{"formula": "AuCrO2", "sg": "R-3m", "xc": "DFT-PBE", "volume of the unit cell (hexagonal axes, Z = 3) [Å³]": 147.7}
{"formula": "Rb2MnF4", "sg": "No. 139", "xc": "r2SCAN+rVV10", "remark": "not the ground state", "volume of the unit cell [Å³]": 242.5, "number of atoms in the cell": 14, "volume per atom [Å³]": 17.32}
{"formula": "BaTiAs2", "sg": "No. 194", "xc": "SevenNet-l3i5 (machine-learned potential)", "volume of the unit cell (8 atoms) [Å³]": 207.9, "volume per atom [Å³]": 25.98}
{"formula": "La3RuIn3Ge2", "sg": "P-62m", "xc": "DFT-r2SCAN", "volume of the unit cell [Å³]": 222.2, "number of formula units Z": 1, "volume per atom [Å³]": 24.69}
{"formula": "Y2Pd2In", "sg": "P4/mbm", "xc": "r2SCAN+SOC", "volume of the unit cell (10 atoms) [Å³]": 219.7}
{"formula": "TbHI2", "sg": "No. 160", "xc": "DFT-r2SCAN", "volume of the unit cell (hexagonal axes, 12 atoms) [Å³]": 336.1}
{"formula": "CsCuTeS3", "sg": "No. 198", "xc": "r2SCAN+rVV10", "volume of the unit cell [Å³]": 747.8, "number of formula units Z": 4}
{"formula": "As2Se2S", "sg": "Cc", "xc": "HSE06+D3", "volume of the unit cell (20 atoms) [Å³]": 476.6}
{"formula": "RbPSe6", "sg": "No. 29", "xc": "optB88-vdW", "volume of the unit cell (32 atoms) [Å³]": 927.7, "volume per atom [Å³]": 28.99}
{"formula": "Co2Zn2AlSn", "sg": "No. 38", "xc": "MACE-MPA-0 (machine-learned potential)", "volume of the unit cell [Å³]": 193.1, "number of formula units Z": 2, "volume per atom [Å³]": 16.09}
{"formula": "Hf2RuAl3", "sg": "No. 194", "xc": "optPBE-vdW", "volume of the unit cell (Z = 2) [Å³]": 203.6}
{"formula": "Cd4S3Te", "sg": "No. 156", "xc": "PET-OMat-S (machine-learned potential)", "volume of the unit cell [Å³]": 228.0, "number of formula units Z": 1}
{"formula": "SrPbZr2O6", "sg": "No. 123", "xc": "MACE-MPA-0 (machine-learned potential)", "volume of the unit cell [Å³]": 148.4, "number of atoms in the cell": 10, "volume per atom [Å³]": 14.84}
{"formula": "Li6TlPb", "sg": "No. 166", "xc": "r2SCAN+rVV10", "volume of the unit cell (hexagonal axes) [Å³]": 436.8, "number of formula units Z": 3}
{"formula": "MnB2O4", "sg": "No. 40", "xc": "r2SCAN+U", "volume of the unit cell (Z = 4) [Å³]": 235.2}
{"formula": "Sc3BiTe5Se", "sg": "No. 11", "xc": "DFT-PBEsol", "volume of the unit cell (20 atoms) [Å³]": 573.2, "volume per atom [Å³]": 28.66}